crystal; symmetry; theory; result
monoclinic CaPb2S4Sr; P2_1/m; r2SCAN meta-GGA; "volume of the unit cell 417.3 Å³; number of formula units Z 2"
trigonal titanium dioxide; P3_121; MACE-MPA-0 (machine-learned potential); "volume of the unit cell 177.5 Å³; number of atoms in the cell 9; volume per atom 19.72 Å³"
hexagonal IrZn; P6_3/mmc; GGA-PBEsol; "volume of the unit cell (4 atoms) 67.17 Å³; volume per atom 16.79 Å³"
NaAu3GeTe4; P-43m; r2SCAN meta-GGA; "volume of the unit cell (9 atoms) 282.8 Å³; volume per atom 31.42 Å³"
In3GaAsSb3; Pmm2; AM05; volume of the unit cell (8 atoms) 257.4 Å³
rhombohedral ruthenium; R-3m; DFT-LDA; volume of the unit cell (hexagonal axes, 9 atoms) 118.4 Å³
tetragonal CuZnZr4; P4/mmm; HSE06 hybrid DFT; "volume of the unit cell 120.2 Å³; number of formula units Z 1; volume per atom 20.03 Å³"
tetragonal KSbZn; P4/nmm; GGA-PBE; volume of the unit cell (6 atoms) 178.7 Å³